Simulation summary

[HSE06] TiHfCAs (P63mc): density of states within about 0.2 eV of the Fermi energy = 0.474 states/eV per atom
[r²SCAN] Ta2Co3Al (Cmmm): density of states within about 0.2 eV of the Fermi energy = 0.866 states/eV per atom
[PBEsol] TaRh (P4/mmm, no. 123): density of states within about 0.2 eV of the Fermi energy = 0.737 states/eV per atom, mean carrier speed at the Fermi energy = 6.317 10⁵ m/s, Hill shear modulus = 93.75 GPa, aggregate Young's modulus Y (VRH) = 251.2 GPa, C11 = 430.1 GPa, C12 = 147.3 GPa
[TM] HfTaCu (I4mm, no. 107): density of states within about 0.2 eV of the Fermi energy = 1.042 states/eV per atom, mean carrier speed at the Fermi energy = 3.218 10⁵ m/s
[BEEF-vdW] WMn₂AlB₄ (Pmmm, no. 47): density of states within about 0.2 eV of the Fermi energy = 0.388 states/eV per atom, spin polarization ratio near the Fermi energy = 3.80 %, highest spin magnetic moment among all atomic sites = 1.464 Bohr magnetons
[LDA] Pt4CoAl5 (P4/mmm), on the lattice of Rh4CoAl5: density of states within about 0.2 eV of the Fermi energy = 0.421 states/eV per atom, spin polarization ratio near the Fermi energy = -5.51 %, highest spin magnetic moment among all atomic sites = 0.369 Bohr magnetons
[r²SCAN] BaMg, (101) film, about 12 Å thick, with Ca for the outermost Ba: density of states within about 0.2 eV of the Fermi energy = 0.949 states/eV per atom
[vdW-DF-C09] HfNb₂MoC₄ (C2/m, no. 12), +0.75% axial strain in the [001] direction: density of states within about 0.2 eV of the Fermi energy = 0.422 states/eV per atom, energy relative to the unstrained structure = 0.811 meV/atom, uniaxial stress (+ tensile, − compressive) = 3.060 GPa
[PBEsol] L12 ZrRh₃ (Pm-3m, no. 221): density of states within about 0.2 eV of the Fermi energy = 0.888 states/eV per atom, mean carrier speed at the Fermi energy = 4.357 10⁵ m/s, Hill shear modulus = 124.4 GPa, aggregate Young's modulus Y (VRH) = 318.1 GPa, C11 = 350.2 GPa, C12 = 184.3 GPa
[r²SCAN] PtNiCu2Al6 (P3m1), +0.5% biaxial strain in the (0001) plane: density of states within about 0.2 eV of the Fermi energy = 0.182 states/eV per atom, energy relative to the unstrained structure = 0.664 meV/atom, mean in-plane normal stress in the tension-positive convention = 1.474 GPa
[HSE06] VMo₃, (010)-oriented film, ~9 Å slab cut parallel to {110} of the cubic parent structure, with Ti occupying the outermost V sites (remark: doubtful): density of states within about 0.2 eV of the Fermi energy = 0.669 states/eV per atom
[vdW-DF2] BaPdIn (C2/m): density of states within about 0.2 eV of the Fermi energy = 0.680 states/eV per atom
[vdW-DF3-opt1] Cu5SnSb (P4/mmm): density of states within about 0.2 eV of the Fermi energy = 0.288 states/eV per atom
[mBEEF] Nb2VAu2 (I4/mmm), (001) surface, 15.2 Å film: density of states within about 0.2 eV of the Fermi energy = 0.778 states/eV per atom
[SG4] MoCu₄ (I4/mmm, no. 139): density of states within about 0.2 eV of the Fermi energy = 0.419 states/eV per atom
[r²SCAN] TiTaMo₂ (Fm-3m, no. 225): density of states within about 0.2 eV of the Fermi energy = 1.188 states/eV per atom, mean carrier speed at the Fermi energy = 5.038 10⁵ m/s
[PBEsol] Sr₂ZrPt₃Sb₄ (P-4m2, no. 115), (001)-plane biaxial strain: +2.4%: density of states within about 0.2 eV of the Fermi energy = 0.441 states/eV per atom, mean in-plane normal stress in the tension-positive convention = 2.207 GPa
[SCAN+rVV10] Mg₂Ag₃In(11-20) surface (P-3m1, no. 164), 9.4 Å slab (remark: doubtful): density of states within about 0.2 eV of the Fermi energy = 0.405 states/eV per atom
[PBEsol] Pt2PdMn3 (P3m1) (remark: not the ground state): density of states within about 0.2 eV of the Fermi energy = 1.212 states/eV per atom, spin polarization ratio near the Fermi energy = 31.44 %, Hill shear modulus = 75.66 GPa, aggregate Young's modulus Y (VRH) = 196.7 GPa, C11 = 282.3 GPa, C12 = 111.7 GPa
[PBEsol+SOC] BaLaCd2Sn2 (P-3m1), on the lattice of BaLaAu2Sn2: density of states within about 0.2 eV of the Fermi energy = 0.511 states/eV per atom
[PBEsol] elemental lithium, (0001)-oriented film, thickness ≈ 15 Å, Mn substituted for the outermost Li: density of states within about 0.2 eV of the Fermi energy = 0.695 states/eV per atom, spin polarization ratio near the Fermi energy = -33.52 %, highest spin magnetic moment among all atomic sites = 3.935 Bohr magnetons
[r²SCAN-L] BaCaCu2P2 (P-3m1): density of states within about 0.2 eV of the Fermi energy = 0.142 states/eV per atom
[PBEsol] In3Ga2AsBi4 (Imm2): density of states within about 0.2 eV of the Fermi energy = 0.115 states/eV per atom, Hill shear modulus = 16.63 GPa, aggregate Young's modulus Y (VRH) = 43.97 GPa, ν_H = 0.322, polycrystalline longitudinal sound velocity = 3.021 km/s, transverse sound velocity v_t of the polycrystalline aggregate = 1.548 km/s
[r²SCAN+SOC] Ba₃Zn₂Pb₂Si₂ (Cm, no. 8): density of states within about 0.2 eV of the Fermi energy = 0.247 states/eV per atom
[HISS] Nb₂Ti₃C₅(100) surface (C2/m, no. 12), 4.4 Å slab: density of states within about 0.2 eV of the Fermi energy = 0.323 states/eV per atom
[GAM] MgTiAuAg(110) surface (F-43m, no. 216), 11.4 Å slab: density of states within about 0.2 eV of the Fermi energy = 0.821 states/eV per atom
[SOGGA] copper germanium sulphide (Imm2, no. 44), +1.2% axial strain in the [001] direction: density of states within about 0.2 eV of the Fermi energy = 0.080 states/eV per atom, energy relative to the unstrained structure = 0.406 meV/atom, uniaxial stress (+ tensile, − compressive) = 0.670 GPa
[vdW-DF] HfTaNbC₃ (P3m1, no. 156), (11-20)-plane biaxial strain: +1.2%: density of states within about 0.2 eV of the Fermi energy = 0.293 states/eV per atom
[WC] YAg₂Zn₂ (I4/mmm, no. 139), (110)-plane biaxial strain: -1.2%: density of states within about 0.2 eV of the Fermi energy = 0.529 states/eV per atom, energy relative to the unstrained structure = 3.183 meV/atom, mean in-plane normal stress in the tension-positive convention = -2.294 GPa
[HSE06+D3(BJ)] In₃BN₂Sb₂ (Pm, no. 6): density of states within about 0.2 eV of the Fermi energy = 0.136 states/eV per atom
[r²SCAN] CaMn2As2 (P21/m): density of states within about 0.2 eV of the Fermi energy = 0.359 states/eV per atom, spin polarization ratio near the Fermi energy = 53.04 %, highest spin magnetic moment among all atomic sites = 4.194 Bohr magnetons
[optB88-vdW] V₄W₅(010) surface (C2/m, no. 12), 8.6 Å slab: density of states within about 0.2 eV of the Fermi energy = 0.928 states/eV per atom